CoMoB (Pnma), compare: mixture | DFT (PBEsol) | GGA-PBEsol bandgap E$_g$: 0.00 eV